1. CdHgZn$_{2}$Te$_{4}$ in P$\bar{4}$m2, no. 115: PBEsol direction-averaged hole mass m$_{h}$ (harmonic mean) 0.097 mₑ, G$_{VRH}$ 18.17 GPa, Young's modulus (Voigt–Reuss–Hill average) 48.13 GPa, single-crystal elastic constant C11 74.11 GPa, single-crystal elastic constant C12 24.41 GPa
2. Rb2NaIrBr6 in P-3m1: r2SCAN direction-averaged hole mass m$_{h}$ (harmonic mean) 2.664 mₑ
3. MgCdAgInS$_{4}$ in Cm, no. 8: PBEsol (remark: doubtful) direction-averaged hole mass m$_{h}$ (harmonic mean) 0.321 mₑ
4. Cu$_{2}$AlBS$_{4}$ in P1, no. 1: r2SCAN direction-averaged hole mass m$_{h}$ (harmonic mean) 0.760 mₑ, 50th-percentile optical transition energy 5.871 eV, relative energy vs. I$\bar{4}$ ordering 61.98 meV per atom